[r²SCAN shifted to the HSE06 gap + spin-orbit coupling] cubic Cs2PbCdF6 in Fm-3m: direct absorption edge (α = 10 μm⁻¹) = 5.61 eV, α_direct at λ = 589 nm = 0.00 per μm, η_max of an ideal 0.5 μm thick solar cell (direct transitions only) = 0.0 %
[r²SCAN shifted to the HSE06 gap] cubic Ba2GdTaO6 in Fm-3m: direct absorption edge (α = 10 μm⁻¹) = 5.74 eV, α_direct at λ = 589 nm = 0.00 per μm, η_max of an ideal 0.5 μm thick solar cell (direct transitions only) = 0.0 %
[r²SCAN shifted to the HSE06 gap] KSbF6 in Ia-3: direct absorption edge (α = 10 μm⁻¹) = 8.45 eV, α_direct at λ = 589 nm = 0.00 per μm, η_max of an ideal 0.5 μm thick solar cell (direct transitions only) = 0.0 %